{"compound": "Al9HfSc2", "space_group": "P4/mmm", "method": "r²SCAN", "unit-cell volume [Å³]": 203.2, "number of atoms in the cell": 12, "volume per atom [Å³]": 16.93}
{"compound": "SrCu2Se2", "space_group": "P-3m1", "method": "HSE", "unit cell volume [Å³]": 107.2, "number of atoms in the cell": 5, "volume per atom [Å³]": 21.45}
{"compound": "Cu2GaMg2", "space_group": "Immm", "method": "r²SCAN", "conventional cell volume (Z = 2) [Å³]": 160.6, "volume per atom [Å³]": 16.06}
{"compound": "TaC10N2H10Cl4", "space_group": "C2/m", "method": "r2SCAN+rVV10", "cell volume [Å³]": 649.1, "number of atoms in the cell": 54}
{"compound": "C3Si4Sn", "space_group": "Cm", "method": "GFN1-xTB (tight binding)", "unit-cell volume [Å³]": 228.8, "number of atoms in the cell": 16, "volume per atom [Å³]": 14.30}
{"compound": "Al2BeN4Sn2", "space_group": "P2_1", "method": "r2SCAN+rVV10", "unit cell volume (Z = 8) [Å³]": 920.9}
{"compound": "Ga3Al2InN6", "space_group": "P31m", "method": "PBEsol+D3", "conventional cell volume [Å³]": 139.4, "number of formula units Z": 1}
{"compound": "Cu6Pd6Sr", "space_group": "Immm", "method": "r²SCAN", "cell volume [Å³]": 379.6, "number of atoms in the cell": 26}